Calculated properties

We ran r2SCAN meta-GGA on MoCrCo₂ (P4/mmm, tetragonal) and found that its magnetic moment is 0.28 μB/atom.
We ran HSE06 hybrid DFT on TaS (P6̄m2, hexagonal) and found that its density of states within about 0.2 eV of the Fermi level is 0.482 states/eV per atom and its mean Fermi velocity is 8.066 10⁵ m/s.
We ran r2SCAN meta-GGA on Gd15TiO24 (C2) (remark: the magnetic order is undecided) and found that its largest atomic moment is 6.85 μB, its magnetisation is 0.38 T and its lead of parallel spins over the best other order is -6 meV per magnetic atom.
We ran r2SCAN meta-GGA on HoSeF (Pnma, orthorhombic) (calculated at 300 K) and found that its median free path (heat carriers) is 26 nm, its median speed (heat carriers) is 2.0 km/s and its median lifetime (heat carriers) is 12 ps.